Calculations on In6Te (R-3m) with PBEsol yield a volume of the conventional unit cell (hexagonal axes, Z = 6) of 1485 Å³ and a volume per atom of 35.35 Å³.
Calculations on MgZn3O4 (P3m1) with MACE-MPA-0 (machine-learned potential) yield a volume of the conventional unit cell of 98.79 Å³ and a number of formula units Z of 1.
With WC, we obtain for Cs2H2SSe (P-1) a volume of the conventional unit cell (12 atoms) of 368.5 Å³ and a volume per atom of 30.71 Å³.
With r2SCAN, we obtain for In2AlN3 (P3m1) a volume of the conventional unit cell of 83.03 Å³ and a number of formula units Z of 1.
With PBEsol, we obtain for ScHgInC2 (P-4m2) a volume of the conventional unit cell of 87.78 Å³ and a number of formula units Z of 1.
With PBEsol, we obtain for WSiC2 (P63mc) a volume of the conventional unit cell of 92.38 Å³ and a number of formula units Z of 2.
With OFR2, we obtain for CaNiGe (P4/nmm) a volume of the conventional unit cell of 112.1 Å³, a number of atoms in the cell of 6 and a volume per atom of 18.69 Å³.
Calculations on Sn2Ge3Se5 (Immm) with MS-B86bl yield a volume of the conventional unit cell of 485.4 Å³ and a number of formula units Z of 2.
Calculations on LaInZnTe3 (P21/m) with MACE-MPA-0 (machine-learned potential) yield a volume of the conventional unit cell of 439.7 Å³ and a number of atoms in the cell of 12.
Calculations on Cs3SbO4 (I-43m) with r2SCAN yield a volume of the conventional unit cell of 412.8 Å³ and a number of atoms in the cell of 16.
Calculations on AgY2Ge2 (P4/mbm) with PBEsol yield a volume of the conventional unit cell of 209.2 Å³ and a number of formula units Z of 2.
Calculations on Cu2V4O11 (C2/m) with SevenNet-0+D3(BJ) (machine-learned potential) yield a volume of the conventional unit cell of 379.6 Å³ and a number of formula units Z of 2.
Calculations on Bi2Al2Cr2O9 (Pbam) with r2SCAN yield a volume of the conventional unit cell of 367.8 Å³ and a number of atoms in the cell of 30.
Calculations on niobium dioxide (C2/m) with r2SCAN yield a volume of the conventional unit cell of 324.6 Å³ and a number of formula units Z of 8.
Calculations on Ni3Ag6Sb2 (C2/m) with PBEsol yield a volume of the conventional unit cell (Z = 2) of 350.7 Å³ and a volume per atom of 15.94 Å³.
With r²SCAN+D4, we obtain for Ge2SiAs (R-3m) a volume of the conventional unit cell (hexagonal axes) of 541.2 Å³, a number of atoms in the cell of 24 and a volume per atom of 22.55 Å³.
Calculations on AlB2-type molybdenum diboride with r2SCAN yield a volume of the conventional unit cell of 26.20 Å³ and a number of formula units Z of 1.
Calculations on Ni3Bi2S2 (I213) with r2SCAN yield a volume of the conventional unit cell (Z = 4) of 511.0 Å³.
With PBEsol, we obtain for FeZn2InN (P4/mmm) (remark: not the ground state) a volume of the conventional unit cell of 68.36 Å³, a number of atoms in the cell of 5 and a volume per atom of 13.67 Å³.
With optB88-vdW, we obtain for Ga4Sb3P (P-43m) a volume of the conventional unit cell of 223.7 Å³, a number of formula units Z of 1 and a volume per atom of 27.97 Å³.
With MACE-MPA-0 (machine-learned potential), we obtain for BiMnO3 (R3) (remark: not the ground state; doubtful) a volume of the conventional unit cell (hexagonal axes, Z = 6) of 384.4 Å³.
With r2SCAN, we obtain for Na2Zn2Si2O7 (C2) a volume of the conventional unit cell (26 atoms) of 331.0 Å³ and a volume per atom of 12.73 Å³.
With HSE12, we obtain for P2O2Te (I4/mmm) a volume of the conventional unit cell of 136.8 Å³, a number of formula units Z of 2 and a volume per atom of 13.68 Å³.
With PBEsol, we obtain for MgCd3S2Se2 (P3m1) a volume of the conventional unit cell of 207.5 Å³ and a number of formula units Z of 1.